First-principles data

When BaSrCu2Ga2 [P-3m1] is calculated with HSE06, the lowest optical phonon at the zone centre (negative if imaginary) is 54.70 cm⁻¹.
We ran r2SCAN+U on Li3Ni2SbO6 [C2/m] (remark: without LO-TO splitting) and found that its top optical phonon is 637 cm⁻¹.